Calculated properties

r2SCAN+U run on Ni2PdF6 (space group P-31m), at 600 K finished: κ_L ∥ a (within one 100 nm grain) = 3.8 W/m-K, κ_L along b in a single 100 nm grain = 3.8 W/m-K, intragrain lattice thermal conductivity along c for a grain size of 100 nm = 3.1 W/m-K
DFT-r2SCAN run on LiCaSb (space group Pnma), at 300 K finished: κ_L ∥ a (within one 100 nm grain) = 2.6 W/m-K, κ_L along b in a single 100 nm grain = 3.0 W/m-K, intragrain lattice thermal conductivity along c for a grain size of 100 nm = 2.0 W/m-K
DFT-r2SCAN run on Ba2TaN3 (space group C2/c), at 300 K finished: κ_L ∥ a (within one 100 nm grain) = 1.8 W/m-K, κ_L along b in a single 100 nm grain = 1.2 W/m-K, intragrain lattice thermal conductivity along c for a grain size of 100 nm = 1.3 W/m-K
DFT-r2SCAN run on LiNdTiO4 (space group P4/nmm), at 600 K finished: κ_L ∥ a (within one 100 nm grain) = 3.2 W/m-K, κ_L along b in a single 100 nm grain = 3.2 W/m-K, intragrain lattice thermal conductivity along c for a grain size of 100 nm = 2.2 W/m-K